DFT results

ScCuBaS₃ (space group Cmcm, #63) was studied in HSE06 + SOC, where its undoped conductivity σ along lattice vector a divided by scattering time τ at 900 K equals 0.00015 ×10¹⁸ per Ω m s, its conductivity-to-relaxation-time ratio (undoped, b direction, 900 K) equals 5e-05 ×10¹⁸ per Ω m s and its undoped electrical conductivity over relaxation time along the c axis at 900 K equals 6.8e-05 ×10¹⁸ per Ω m s.

YWN3 (space group Ama2) was studied in r2SCAN + SOC, where its undoped conductivity σ along lattice vector a divided by scattering time τ at 900 K equals 0.00052 ×10¹⁸ per Ω m s, its conductivity-to-relaxation-time ratio (undoped, b direction, 900 K) equals 1.5e-05 ×10¹⁸ per Ω m s and its undoped electrical conductivity over relaxation time along the c axis at 900 K equals 0.00022 ×10¹⁸ per Ω m s.

Within HSE06 + SOC, SnCdTl₂Te₄ (space group I-42m, #121) is found to have an undoped electrical conductivity over relaxation time at 600 K of 0.0079 ×10¹⁸ per Ω m s and an undoped electrical conductivity over relaxation time at 900 K of 0.13 ×10¹⁸ per Ω m s.

Within HSE06 + SOC, Y₂Se₃ (space group Fddd, #70) is found to have an undoped conductivity σ along lattice vector a divided by scattering time τ at 900 K of 5e-05 ×10¹⁸ per Ω m s, a conductivity-to-relaxation-time ratio (undoped, b direction, 900 K) of 5.4e-05 ×10¹⁸ per Ω m s and an undoped electrical conductivity over relaxation time along the c axis at 900 K of 4.6e-05 ×10¹⁸ per Ω m s.

Within r2SCAN + SOC, PdTa₂S₆ (space group C2/m, #12) (remark: The undoped crystal's own electrons and holes change the coefficient by 10 μV/K or more up to 10²⁰ per cm³ at 300 K, up to 10²⁰ at 600 K and up to 10²⁰ at 900 K, and the second set's often at heavier doping and lower temperature too. Those values, of which some even have their sign reversed, hang on the overlap, and on giving electrons and holes the same relaxation time. r2SCAN can close a real gap. HSE06 gives these bands a gap of 0.32 eV) is found to have a conductivity-to-relaxation-time ratio (undoped, most conductive direction, 300 K) of 26 ×10¹⁸ per Ω m s, a conductivity-to-relaxation-time ratio (undoped, most conductive direction, 600 K) of 47 ×10¹⁸ per Ω m s, a conductivity-to-relaxation-time ratio (undoped, most conductive direction, 900 K) of 66 ×10¹⁸ per Ω m s, an electrical conductivity divided by relaxation time (undoped, second-best conducting axis, 300 K) of 3.2 ×10¹⁸ per Ω m s, an electrical conductivity divided by relaxation time (undoped, second-best conducting axis, 600 K) of 5.9 ×10¹⁸ per Ω m s and an electrical conductivity divided by relaxation time (undoped, second-best conducting axis, 900 K) of 8.3 ×10¹⁸ per Ω m s.

PtSrGe₃ (space group I4mm, #107) was studied in HSE06 + SOC, where its undoped conductivity σ along lattice vector a divided by scattering time τ at room temperature equals 510 ×10¹⁸ per Ω m s, its undoped conductivity σ along lattice vector a divided by scattering time τ at 600 K equals 520 ×10¹⁸ per Ω m s, its undoped conductivity σ along lattice vector a divided by scattering time τ at 900 K equals 520 ×10¹⁸ per Ω m s, its undoped electrical conductivity over relaxation time along the c axis at room temperature equals 370 ×10¹⁸ per Ω m s, its undoped electrical conductivity over relaxation time along the c axis at 600 K equals 370 ×10¹⁸ per Ω m s and its undoped electrical conductivity over relaxation time along the c axis at 900 K equals 370 ×10¹⁸ per Ω m s.

AgLaBaTe₂Se (space group Cmcm, #63) was studied in r2SCAN + SOC, where its undoped electrical conductivity over relaxation time at 600 K equals 3e-05 ×10¹⁸ per Ω m s and its undoped electrical conductivity over relaxation time at 900 K equals 0.0029 ×10¹⁸ per Ω m s.

Ru₃Y₂Ge₅ (space group Ibam, #72) was studied in r2SCAN + SOC (remark: The undoped crystal's own electrons and holes change the coefficient by 10 μV/K or more up to 10²⁰ per cm³ at 300 K, up to 10²¹ at 600 K and up to 10²¹ at 900 K, and the second set's often at heavier doping and lower temperature too. Those values hang on the overlap, and on giving electrons and holes the same relaxation time. HSE06 gives these bands no gap), where its undoped electrical conductivity over relaxation time along the c axis at room temperature equals 69 ×10¹⁸ per Ω m s, its undoped electrical conductivity over relaxation time along the c axis at 600 K equals 81 ×10¹⁸ per Ω m s and its undoped electrical conductivity over relaxation time along the c axis at 900 K equals 87 ×10¹⁸ per Ω m s.

Within r2SCAN + SOC, Sb₂S₃ (space group R-3m, #166) (remark: The undoped crystal's own electrons and holes change the coefficient by 10 μV/K or more up to 10¹⁸ per cm³ at 600 K and up to 10¹⁹ at 900 K, and the second set's often at heavier doping and lower temperature too. Those values hang on the gap, and on giving electrons and holes the same relaxation time. r2SCAN usually makes a gap too narrow. HSE06 gives these bands a gap of 0.70 eV) is found to have an undoped electrical conductivity over relaxation time at room temperature of 0.00015 ×10¹⁸ per Ω m s, an undoped electrical conductivity over relaxation time at 600 K of 0.055 ×10¹⁸ per Ω m s and an undoped electrical conductivity over relaxation time at 900 K of 0.53 ×10¹⁸ per Ω m s.

Cs₂TeI₆ (space group Fm-3m, #225) was studied in HSE06 + SOC, where its undoped electrical conductivity over relaxation time at 900 K equals 0.00099 ×10¹⁸ per Ω m s.

AuAgTe₄ (space group P2/c, #13) was studied in HSE06 + SOC, where its lowest principal conductivity over scattering time at room temperature without doping equals 0.18 ×10¹⁸ per Ω m s, its lowest principal conductivity over scattering time at 600 K without doping equals 1.0 ×10¹⁸ per Ω m s and its lowest principal conductivity over scattering time at 900 K without doping equals 3.0 ×10¹⁸ per Ω m s.

monoclinic Cu₂GeS₃ (space group Cc, #9) was studied in r2SCAN + SOC (remark: The undoped crystal's own electrons and holes change the coefficient by 10 μV/K or more up to 10¹⁹ per cm³ at 600 K and up to 10¹⁹ at 900 K, and the second set's often at heavier doping and lower temperature too. Those values, of which some even have their sign reversed, hang on the gap, and on giving electrons and holes the same relaxation time. r2SCAN usually makes a gap too narrow. HSE06 gives these bands a gap of 1.20 eV), where its lowest principal conductivity over scattering time at room temperature without doping equals 0.00035 ×10¹⁸ per Ω m s, its lowest principal conductivity over scattering time at 600 K without doping equals 0.063 ×10¹⁸ per Ω m s and its lowest principal conductivity over scattering time at 900 K without doping equals 0.41 ×10¹⁸ per Ω m s.

SnBa₂Te₂S₂ (space group P2₁/m, #11) was studied in r2SCAN + SOC (remark: The undoped crystal's own electrons and holes change the coefficient by 10 μV/K or more up to 10¹⁸ per cm³ at 900 K, and the second set's often at heavier doping and lower temperature too. Those values hang on the gap, and on giving electrons and holes the same relaxation time. r2SCAN usually makes a gap too narrow. HSE06 gives these bands a gap of 1.30 eV), where its undoped electrical conductivity over relaxation time at 600 K equals 0.00053 ×10¹⁸ per Ω m s and its undoped electrical conductivity over relaxation time at 900 K equals 0.020 ×10¹⁸ per Ω m s.

TiBa₂Se₂S₂ (space group I4/mmm, #139) was studied in HSE06 + SOC, where its undoped electrical conductivity over relaxation time at room temperature equals 0.0024 ×10¹⁸ per Ω m s, its undoped electrical conductivity over relaxation time at 600 K equals 0.20 ×10¹⁸ per Ω m s and its undoped electrical conductivity over relaxation time at 900 K equals 1.1 ×10¹⁸ per Ω m s.

ZrPdSi (space group Pnma) was studied in HSE06 + SOC, where its undoped electrical conductivity over relaxation time at room temperature equals 23 ×10¹⁸ per Ω m s, its undoped electrical conductivity over relaxation time at 600 K equals 28 ×10¹⁸ per Ω m s and its undoped electrical conductivity over relaxation time at 900 K equals 34 ×10¹⁸ per Ω m s.

USb₂O₆ (space group C2/m, #12) was studied in r2SCAN + SOC (remark: The undoped crystal's own electrons and holes change the coefficient by 10 μV/K or more up to 10¹⁸ per cm³ at 900 K, and the second set's often at heavier doping and lower temperature too. Those values hang on the gap, and on giving electrons and holes the same relaxation time. r2SCAN usually makes a gap too narrow. HSE06 gives these bands a gap of 2.43 eV), where its undoped electrical conductivity over relaxation time at 900 K equals 0.010 ×10¹⁸ per Ω m s.